cubic SnZnCa (F-43m, no. 216), (110) surface, 11.7 Å thick film
functional: r2SCAN+D3(BJ)-ATM
surface formation energy: 1.00 J m-2

hexagonal TaHfB4 (P6/mmm, no. 191), (11-20) surface, 4.7 Å thick film
functional: SevenNet-l3i5 (machine-learned potential)
surface formation energy: 2.37 J m-2